CaCuBi (F-43m); PET-OMat-S (machine-learned potential); unit cell volume (Z = 4): 301.2 Å³; volume per atom: 25.10 Å³
InAlP₂ (Pmn2₁); DFT (PBEsol); unit cell volume: 181.8 Å³; number of formula units Z: 2; volume per atom: 22.73 Å³
Zn2PuBr8 (C2/m); r2SCAN+rVV10; unit cell volume (22 atoms): 688.6 Å³
La₂CuZrO₆ (P2₁/m); r2SCAN+U; unit cell volume: 531.6 Å³; number of formula units Z: 4; volume per atom: 13.29 Å³
Mg₂Cd₂Zn₃S₇ (Cm); DFT (PBEsol); unit cell volume: 605.7 Å³; number of formula units Z: 2
LaY₂Ga₄ (Immm); r2SCAN meta-GGA; unit cell volume: 335.3 Å³; number of formula units Z: 2
InGa7PAs7 (Cm); PBE+D4; unit cell volume (32 atoms): 745.9 Å³
VCrRu₂N₄ (P3m1); SevenNet-l3i5 (machine-learned potential) (remark: doubtful: it relaxed to a cell whose proportions differ from the given one's by over 8%); unit cell volume: 82.02 Å³; number of atoms in the cell: 8
AuGaAl (R-3m); DFT (PBEsol); unit cell volume (hexagonal axes): 330.4 Å³; number of formula units Z: 6; volume per atom: 18.36 Å³
cubic BaTiO3 (Pm-3m); DFT (PBEsol); unit cell volume (Z = 1): 63.25 Å³
ThRuGe₂ (Pnma); DFT (PBEsol); unit cell volume: 308.3 Å³; number of formula units Z: 4
EuPd₁₅Se₃₂ (P1); r2SCAN+rVV10; unit cell volume (48 atoms): 1072 Å³; volume per atom: 22.33 Å³
Zn2BiSbN4 (I-4m2); revPBE; unit cell volume: 210.3 Å³; number of formula units Z: 2
TlAsS₂ (P2₁/c); rVV10; unit cell volume (Z = 8): 857.0 Å³
LaAuN (P4/nmm); TPSS; unit cell volume (Z = 2): 109.7 Å³; volume per atom: 18.29 Å³
Ta₂Ni₂GeSi (Pmc2₁); SevenNet-0 (machine-learned potential); unit cell volume: 167.4 Å³; number of formula units Z: 2; volume per atom: 13.95 Å³
CSi₅ (I-4m2); GFN1-xTB (tight binding); unit cell volume (12 atoms): 214.4 Å³
HfZr₄WN₆ (P3m1); PET-MAD-S 1.6 (machine-learned potential); unit cell volume (12 atoms): 138.6 Å³
InB2Sb3 (Fmm2); DFT-LDA; unit cell volume: 501.4 Å³; number of atoms in the cell: 24
FePI (Pmn2₁); MACE-MPA-0 (machine-learned potential) (remark: doubtful: it relaxed to a cell whose proportions differ from the given one's by over 8%); unit cell volume (Z = 2): 117.0 Å³
MgScS₂I (I-4m2); r2SCAN meta-GGA; unit cell volume: 268.7 Å³; number of formula units Z: 2; volume per atom: 26.87 Å³
PtTi (P213); r2SCAN meta-GGA; unit cell volume (8 atoms): 129.0 Å³; volume per atom: 16.13 Å³
Ba₂OTe (P4/nmm); DFT-LDA; unit cell volume: 242.7 Å³; number of atoms in the cell: 8
pyromorphite (lead chlorophosphate); DFT (PBEsol); unit cell volume (42 atoms): 628.7 Å³; volume per atom: 14.97 Å³